crystal	symmetry	functional	result
La2PdAu3Ge4	P-4m2, tetragonal	DFT (r2SCAN)	density 10.2 g/cc
Tl2MoSe4	Pnma, orthorhombic	r2SCAN+rVV10	density 6.50 g/cc; energy relative to competing phases 91 meV atom⁻¹; cohesive energy (E_coh) 3.52 eV per atom
ordered W0.75Mo0.25Mn2	P3m1, trigonal	DFT (r2SCAN)	density 11.6 g/cc
Ag2SbO4	P4122, tetragonal	DFT (r2SCAN)	density 6.78 g/cc
Ca3Pd2	R-3, rhombohedral	DFT (r2SCAN)	density 4.28 g/cc; energy relative to competing phases -18 meV atom⁻¹; cohesive energy (E_coh) 3.51 eV per atom; density of states at the Fermi level 0.37 per eV per atom
Sc3CSb	Pm-3m, cubic	r2SCAN+rVV10	density 4.89 g/cc; energy relative to competing phases -17 meV atom⁻¹; cohesive energy (E_coh) 5.55 eV per atom; density of states at the Fermi level 0.58 per eV per atom
CrNb2O6	P42/mnm, tetragonal	r2SCAN+U	density 5.52 g/cc; energy relative to competing phases 4 meV atom⁻¹
Nb8RhSi2Sb4	I-42m, tetragonal	DFT (r2SCAN)	density 8.48 g/cc; energy relative to competing phases 18 meV atom⁻¹; cohesive energy (E_coh) 5.64 eV per atom; density of states at the Fermi level 0.52 per eV per atom